crystal; symmetry; case; functional; remark; result; experimental value
Ir4BaSi4; I4/m; -; r2SCAN; -; formation enthalpy -0.82 eV atom⁻¹; -
YSi3N5; P212121; -; r2SCAN; -; "EFG Vzz (Y) -10.4 ×10²¹ V/m²; EFG asymmetry parameter η at the Y site 0.73"; -
copper sulfate; P-42c; -; r2SCAN; -; "energy above the convex hull 110 meV atom⁻¹; cohesive energy (E_coh) 4.14 eV atom⁻¹; D_calc 3.45 g cm⁻³"; "CuSO4 (Pnma): cohesive energy 2385.2 kJ/mol, or 4.1201 eV per atom (standard enthalpy of atomisation at 298 K); CuSO4 (chalcocyanite, Pnma): density 3.902 g/cm³ (synthetic, from X-ray cell)"
ZrEuSe3; Pnma; -; HSE06; -; calculated bandgap 0.59 eV; -
alpha-alumina; R-3c; Ca–N defect pair (CaAl–NO); r2SCAN; the host may rearrange around Ca_Al–N_O(+2); "metastable ε(+3/+2) − Ev -0.56 eV; metastable ε(+2/+1) − Ev 1.49 eV"; -
FeSbTe; P21/c; -; HSE06; -; "cell parameter a 6.431 Å; lattice constant b 6.346 Å; c lattice constant 6.453 Å; D_calc 8.499 g cm⁻³; mean nearest-neighbour distance 2.506 Å; β angle of the conventional unit cell 115.1 °"; density 7.97 g/cm³ (arsenopyrite type, 298 K, X-ray density)
NaYTe4O10; P42/nbc; -; r2SCAN; -; "minimum tellurium–oxygen bond distance d_min 1.86 Å; minimum sodium–oxygen bond distance d_min 2.27 Å; minimum yttrium–oxygen bond distance d_min 2.34 Å"; -
monoclinic strontium metaniobate; -; at 300 K; r2SCAN; -; "wavenumber below which vibrational modes carry 50% of the heat current 65 cm^-1; wavenumber below which vibrational modes carry 90% of the heat current 182 cm^-1"; -
In3HfSc2; P4/mmm; -; r2SCAN-L; -; D(E) averaged from about 0.2 eV below to about 0.2 eV above EF 0.921 states/eV per atom; -
diamond-cubic germanium; Fd-3m; Zn on a lattice site (ZnGe); r2SCAN with HSE06 band edges; further charges may be stable; "ε(-1/-2) − Ev 0.26 eV; Ec − ε(-1/-2) 0.50 eV"; Ge (Fd-3m): defect level above the valence band 0.09 eV (for Zn, acceptor, second level), defect level above the valence band 0.1 eV (for Zn, substitutional, double acceptor (2-/-))
SnTi2Ca2O8; C2/m; -; rigid-ion Morse (force field); -; "modulus of rigidity (Hill average) 49.37 GPa; Hill-averaged Young's modulus 130.9 GPa; VRH Poisson's ratio 0.325; aggregate compressional wave velocity VP 6.811 km/s; isotropic aggregate VS 3.465 km/s; Debye temperature from elastic constants 490.1 K"; -
C16H20Mo6N6O22Zn; P-1; -; r2SCAN+rVV10; -; volume per atom 10.3 Å^3/atom; -
NiLaCd2; Cmcm; +0.75% uniaxial strain along [010]; PBEsol; -; "D(E) averaged from about 0.2 eV below to about 0.2 eV above EF 0.485 states/eV per atom; total energy per atom referenced to zero strain 0.294 meV atom⁻¹; uniaxial stress σ (positive in tension) 0.739 GPa"; -
NiTa4P; Cccm; -; r2SCAN; -; volume per atom 15.4 Å^3/atom; -
ordered Cs0.75Rb0.25Br; Cmmm; -; PET-OMAD-S+D3(BJ) (machine-learned potential); -; volume per atom 42.2 Å^3/atom; -
SnTlSbO6(0001) slab; P312; -; r2SCAN; -; surface ionisation energy 7.56 eV; -